Computed values

Task: estimate the hybrid DFT (HSE06) result for MgTaNbO6 in P-421m.
Answer: theoretical widest gap near the Fermi level 3.875 eV and theoretical gap between filled and empty levels 3.875 eV

Task: estimate the DFT (r2SCAN) result for CaLa2Si2Te2 in R-3m.
Answer: formation energy -1.40 eV per atom

Q: What does DFT-PBEsol give for the point defect Sn_Ga in ordered Ga0.125Al0.875 in Cmmm (substituted fraction x = 1/4)?
A: The density of states within about 0.4 eV of the Fermi level is 0.388 states/eV per atom.

Q: What does DFT (r2SCAN) give for Mn4CuAl3 in I4/mmm?
A: The largest atomic moment is 3.13 μB, the magnetisation is 1.32 T, the size of the spin polarisation at Fermi level is 53 % and the lead of parallel spins over the best other order is 18.5 meV per magnetic atom.

Q: What does DFT (r2SCAN) give for Hf3AlN in Cmcm?
A: The formation energy is -1.05 eV per atom.

Q: What does r2SCAN+rVV10 give for LiBa2LuSi2 in Pmc21?
A: The density is 4.86 g/cm³, the energy above competing phases is 59 meV/atom and the cohesive energy is 3.87 eV/atom.

Q: What does r2SCAN, for the best-conducting or the mean polarisation give for Li7Lu2Ir3 in P4/mmm (remark: above a zero of ε1 at 4.56 eV that is too damped to count)?
A: The energy of the lowest plasmon for the best-conducting or the mean polarisation is 11.32 eV.

Task: estimate the r2SCAN+rVV10 result for RbKPdP2 in Cmcm.
Answer: formation energy -0.64 eV per atom